With PBEsol, we obtain for full-Heusler Cu2MnSn (tetrahedral spin order) a calculated energy band gap of 0.00 eV.
With r²SCAN, we obtain for Hf3Ti3NiSb2 (space group P-62m) a hafnium electric field gradient (V_zz) of 10.2 ×10²¹ V/m², a η_Q(Hf) of 0.58, a magnitude of e²qQ/h at the Hf site of 828 MHz, a highest Hf NQR frequency of 171 MHz, a titanium electric field gradient (V_zz) of 3.49 ×10²¹ V/m² and a η_Q(Ti) of 0.82.
With r2SCAN+SOC, we obtain for electrons in BaSrAuP (space group F-43m) (remark: The undoped crystal's own electrons and holes change the coefficient by 10 μV/K or more up to 10¹⁹ per cm³ at 900 K, and the second set's often at heavier doping and lower temperature too. Those values hang on the gap, and on giving electrons and holes the same relaxation time. r2SCAN usually makes a gap too narrow. HSE06 gives these bands a gap of 0.91 eV) a (PF/τ)_max (300 K) of 20 ×10¹⁰ W/(m K² s), a (PF/τ)_max (600 K) of 54 ×10¹⁰ W/(m K² s) and a (PF/τ)_max (900 K) of 91 ×10¹⁰ W/(m K² s).
With r2SCAN+U, we obtain for Bi2ZnCrO6 (space group Cm) a ratio of bulk modulus to shear modulus of 2.23, a P-wave velocity V_P of 4.28 km/s, a transverse acoustic velocity of 2.27 km/s, a Debye-averaged speed of sound of 2.53 km/s, a Debye temperature (Θ_D) of 322 K and a minimum lattice thermal conductivity κ_min of 0.89 W/mK.
Calculations on the Bi2Ru2O7(110)/InGaAs2(100) [zincblende (110)] interface with r2SCAN+rVV10 yield a minimum atom–atom distance between film and substrate of 1.80 Å.
With r²SCAN, we obtain for NiSnSb (space group F-43m) a near-Fermi-level density of states (DOS, window half-width ≈ 0.2 eV) of 0.569 states/eV per atom and a mean Fermi speed of 7.189 10⁵ m/s.
With r²SCAN, we obtain for Ca2Ni3ZnAs4 (space group P-4m2) a calcium electric field gradient (V_zz) of 0.79 ×10²¹ V/m², a η_Q(Ca) of 0.56, a magnitude of e²qQ/h at the Ca site of 0.780 MHz, a highest Ca NQR frequency of 0.162 MHz, a zinc electric field gradient (V_zz) of -0.22 ×10²¹ V/m² and a η_Q(Zn) of 0.00.
With r²SCAN, we obtain for La2SiO4Se (space group Pbcm) (at 600 K) a κ_L of 1.3 W/mK, a lattice contribution to thermal conductivity in the isotopically pure limit of 1.3 W/mK, a κ_lat (grain size 100 nm) of 1.2 W/mK, a phonon thermal diffusivity D_ph of 0.55 mm²/s, a C_V/V of 2.34 MJ/(m³ K) and a heat-capacity-weighted anharmonic phonon linewidth as a percentage of frequency of 3.8.